| Crystal | Space group | Theory | Shortest Cr–Mn bond length [Å] | Nearest-neighbour Mn–Mn distance [Å] | Shortest Hf–Mn bond length [Å] | Shortest Hf–Cr bond length [Å] |
|---|---|---|---|---|---|---|
| Hf3Cr2Mn7 | R-3m | DFT (r2SCAN) | 2.46 | 2.50 | 2.92 | 2.98 |